Simulation summary

defect chalcopyrite Al2HgSe4 [I-4], fluorine at the selenium position, growth conditions most conducive to defect formation by r2SCAN with HSE06 band edges → formation energy in the +1 charge state with the Fermi level at the valence band maximum -0.20 eV, formation energy in the -1 charge state with the Fermi level at the valence band maximum 3.45 eV
ordered CdGe0.5Si0.5P2 [I-4] by DD-RSH-CAM with spin-orbit coupling → calculated smallest vertical gap relative to the band gap E_g, both from DD-RSH-CAM 0.00 eV